DFT results

Si10C10F (P-3m1) by r2SCAN+rVV10 => ΔHf -0.47 eV/atom
CoNiPd6 (P4/mmm) by r2SCAN meta-GGA => ΔHf 0.02 eV/atom
GeSbTe3 (P-31m, No. 162), no spin by r2SCAN+D4 => ΔHf -0.11 eV/atom
Y2FeC (Immm), spins ferromagnetic by GGA-PBEsol => ΔHf -0.24 eV/atom